Calculated properties

With r2SCAN meta-GGA, we obtain for Mn2CoGe (F-43m) (-3% biaxial strain parallel to (001)) (remark: doubtful: two programs disagree under PBEsol) a density of states within about 0.2 eV of the Fermi level of 0.489 states/eV per atom, a spin polarisation near the Fermi level of -22.24 %, an energy relative to the unstrained cell of 0.222 meV/atom and a mean in-plane stress, positive in tension of -0.060 GPa. Calculations on V6Pd2CuAu (Amm2) (uniaxial strain ∥ [001]: -2%) with HSE06 hybrid DFT yield a density of states within about 0.2 eV of the Fermi level of 0.543 states/eV per atom, an energy relative to the unstrained cell of 1.722 meV/atom and a uniaxial stress, positive in tension of -1.962 GPa. Calculations on Bi2GeN (P6_3/mmc) with vdW-DF2 yield a density of states within about 0.2 eV of the Fermi level of 0.405 states/eV per atom. With vdW-DF-cx, we obtain for Au4Al3 (I4/mmm) (+1.8% shear strain between [110] and [001]) a density of states within about 0.2 eV of the Fermi level of 0.168 states/eV per atom. Calculations on the (11-20) surface of Y2ZnGa3 (P3m1) (8.7 Å film) with DFT (PBEsol) yield a density of states within about 0.2 eV of the Fermi level of 0.597 states/eV per atom. Calculations on TiHfSb (I4/mmm) with rev-vdW-DF2 yield a density of states within about 0.2 eV of the Fermi level of 1.000 states/eV per atom. Calculations on LaPdSn2 (Cmcm) with rMS-RPBEl yield a density of states within about 0.2 eV of the Fermi level of 0.449 states/eV per atom. Calculations on Ta4Mo3 (P6/mmm) with rVV10 yield a density of states within about 0.2 eV of the Fermi level of 0.950 states/eV per atom. With HSE06+D3(BJ), we obtain for TaPt2Se3Te3 (Cm) a density of states within about 0.2 eV of the Fermi level of 0.389 states/eV per atom.